DFT results

compound & symmetry & method & result \\
\hline
Ba in 20 nm of Ga23In13N36 & - & HSE06 with charge correction & trap energy E$_{T}$ − E$_{V}$ 1.032 eV \\
Ir$_{4}$ZnAl$_{3}$ & Im$\bar{3}$m & r²SCAN & ρ(300 K) for 8 nm × 8 nm wire from r2SCAN 19.0 μΩ-cm; κ$_{el}$(300 K) 322 W m-1 K-1 \\